Calculated properties

According to HSE06+D3, CSe2 (P42/mnm) has a volume of the conventional unit cell of 212.2 Å³ and a number of formula units Z of 2.
According to r2SCAN+rVV10, RbAuGeSe3 (C2/m) has a cell volume V (24 atoms) of 729.4 Å³.
At the r2SCAN-L level, Al3Mo2Cu (P4/mmm) shows a cell volume of 89.04 Å³ and a number of atoms in the cell of 6.
According to MACE-MPA-0 (machine-learned potential), Fe2CoPt2Mn2Ni (C2/m) has a conventional cell volume (Z = 2) of 208.8 Å³.
According to DFT (r2SCAN), BaRu2H6 (Fd-3m) has a cell volume of 689.8 Å³, a number of formula units Z of 8 and a volume per atom of 9.580 Å³.
According to rigid-ion Morse (force field), ZrSiO4 (zirconium(IV) silicate) (F-43m) has a conventional cell volume of 585.0 Å³ and a number of formula units Z of 4.
At the DFT (r2SCAN) level, Ba8Nb7O24 (P-3m1) shows a conventional cell volume (Z = 1) of 551.9 Å³ and a volume per atom of 14.15 Å³.
At the DFT (r2SCAN) level, MgFe4Al (F-43m) shows a unit cell volume (24 atoms) of 328.3 Å³.
At the DFT (r2SCAN) level, BaAl4Se7 (Pc) shows a cell volume (Z = 2) of 643.4 Å³.
At the MACE-MPA-0 (machine-learned potential) level, orthorhombic tridymite (silicon(IV) oxide) (C222_1) shows a volume of the conventional unit cell of 379.2 Å³ and a number of formula units Z of 8.
At the DFT (r2SCAN) level, La5Os2O12 (C2/m) shows a unit cell volume (Z = 2) of 576.5 Å³.
According to DFT (PBEsol), Fe4PtNi (Cmmm) has a unit-cell volume of 142.4 Å³ and a number of atoms in the cell of 12.
At the hybrid DFT (HSE06) level, Sn3Ge5 (P-4m2) shows a cell volume of 218.4 Å³ and a number of formula units Z of 1.
According to PET-OMat-S (machine-learned potential), VAu2 (C2/m) has a conventional cell volume of 195.9 Å³ and a number of formula units Z of 4.
According to DFT (r2SCAN), Ir3Cu5 (Cmmm) has a cell volume V (16 atoms) of 203.7 Å³.
At the hybrid DFT (HSE06) level, Sr4Au4Bi3Sb (P-43m) shows a cell volume of 357.7 Å³ and a number of formula units Z of 1.
At the DFT (r2SCAN) level, Ti2PbBi (C2) shows a cell volume (Z = 8) of 798.4 Å³ and a volume per atom of 24.95 Å³.
At the hybrid DFT (HSE06) level, LiCuInAlTe2S2 (P1) shows a unit cell volume (Z = 1) of 199.3 Å³ and a volume per atom of 24.91 Å³.
At the DFT (r2SCAN) level, YMn3Ga9 (C2/m) (remark: doubtful) shows a conventional cell volume of 419.6 Å³ and a number of atoms in the cell of 26.
According to DFT (r2SCAN), Bi7O6F9 (Aem2) has a unit cell volume (Z = 4) of 1382 Å³ and a volume per atom of 15.70 Å³.
At the DFT (PBE) level, BiSb3S2Te4 (Cm) shows a conventional cell volume of 655.3 Å³ and a number of atoms in the cell of 20.
According to DFT (LDA), AlVO4 (aluminium orthovanadate) (I-4m2) has a conventional cell volume (12 atoms) of 117.9 Å³.
At the rev-vdW-DF2 level, CNOF5 (Pm) shows a conventional cell volume (Z = 1) of 117.9 Å³ and a volume per atom of 14.74 Å³.
At the DFT (PBE) level, Sc2AlN3 (P-3m1) shows a cell volume V of 126.2 Å³ and a number of formula units Z of 2.
According to r2SCAN+rVV10, Mg5Te4S (I-4m2) has a cell volume of 617.2 Å³ and a number of formula units Z of 2.
According to PET-OMAD-S (machine-learned potential), Ba2ScSbS6 (Fm-3m) has a cell volume of 970.0 Å³, a number of formula units Z of 4 and a volume per atom of 24.25 Å³.
According to MACE-MPA-0 (machine-learned potential), UBiTe (P4/nmm) has a conventional cell volume (6 atoms) of 179.4 Å³.
According to DFT (PBEsol), ordered Sc0.5In0.5N (P4/mmm) has a volume of the unit cell (4 atoms) of 47.62 Å³ and a volume per atom of 11.90 Å³.
According to DFT (r2SCAN), Sr2RhF8 (C2/m) has a volume of the conventional unit cell of 337.9 Å³ and a number of atoms in the cell of 22.
According to SG4, Ga3Al2P3Sb2 (Cm) has a unit cell volume of 466.9 Å³ and a number of formula units Z of 2.
At the DFT (r2SCAN) level, LaWB4 (Pbam) shows a unit cell volume of 278.2 Å³ and a number of formula units Z of 4.
At the PET-OMat-S (machine-learned potential) level, ordered Sr1.5Ca0.5Ag3In (Pm) shows a conventional cell volume of 320.7 Å³ and a number of atoms in the cell of 12.